(120) tetragonal Sr4CaFe5O15 surface in P4/m; r²SCAN; surface energy: 1.17 J/m²
(211) tetragonal MgCd4O5 surface in I-4; r²SCAN; surface energy: 1.25 J/m²
(010) orthorhombic Cu2ZnSiTe2Se2 surface in Fmm2, outermost layer a half layer of Cu2Te2, subsurface ZnSiSe2; r²SCAN; surface energy: 0.54 J/m²
(100) monoclinic HfMoO5 surface in C2/c; r²SCAN; surface energy: 0.52 J/m²
(211) cubic In32P31F surface in P-43m; r2SCAN+rVV10 (remark: perhaps lowered by a distortion); surface energy: 0.99 J/m²
(101) tetragonal Sr2Sb2Te surface in I4/mmm, 12.5 Å thick; r2SCAN+SOC; surface energy: 0.37 J/m²
(100) tetragonal SrCu2SiS4 surface in I-42m, 15.3 Å thick; PET-OMat-S (machine-learned potential); surface energy: 0.34 J/m²
(131) monoclinic Ho3CO2 surface in C2/c; r²SCAN; surface energy: 1.21 J/m²
HfTi2N2 in Immm, (100) surface, 9.3 Å film; SOGGA (remark: doubtful: it includes the strain energy of another functional's geometry); surface energy: 3.20 J/m²
PdW2N3 in P-6m2, (10-10) surface; GGA-PBEsol; surface energy: 2.48 J/m²
orthorhombic CsAlO(TeO3) in Pna2_1, (110) surface; r²SCAN; surface energy: 0.47 J/m²
(01-12) rhombohedral Sc8C3S5 surface in R-3m; r²SCAN; surface energy: 0.87 J/m²
orthorhombic ScC (scandium monocarbide) in Pnma, (111) surface; r²SCAN; surface energy: 1.80 J/m²
(10-12) trigonal CaZn2As2 surface in P-3m1, outermost layer As, subsurface Zn; r²SCAN; surface energy: 0.67 J/m²
(111) orthorhombic TlHgAsS3 surface in Cmce, outermost layer S, subsurface TlS; r2SCAN+rVV10; surface energy: 0.35 J/m²
NbNi2Al in P63/mmc, (10-10) surface, 10.4 Å film; GGA-PBEsol; surface energy: 3.09 J/m²
(100) tetragonal Y4N3 surface in I4/mmm, 7.3 Å thick; HSEsol (remark: doubtful: it includes the strain energy of another functional's geometry); surface energy: 1.14 J/m²
triclinic BiNiO(AsO4) in P-1, (100) surface, outermost layer BiO, subsurface O; r2SCAN+U; surface energy: 0.53 J/m²
(100) tetragonal Hf4TiN5 surface in I4/m, outermost layer HfN, subsurface HfN and TiN; r²SCAN; surface energy: 2.14 J/m²
(0001) hexagonal CaCuBi surface in P6_3/mmc, outermost layer a half layer of Ca, subsurface CuBi; r2SCAN+rVV10; surface energy: 0.94 J/m²
(111) cubic Li2MgCl4 surface in Fd-3m; r2SCAN+rVV10; surface energy: 0.41 J/m²
DyCrO4 in I41/amd, (101) surface, ending in O over CrO and O; r²SCAN; surface energy: 0.93 J/m²
(101) alpha-cuprous aluminum tetrachloride surface; r²SCAN; surface energy: 0.10 J/m²
(10-11) rhombohedral Ir4Rh surface in R-3m, 9.3 Å thick; PET-OMat-S (machine-learned potential); surface energy: 2.77 J/m²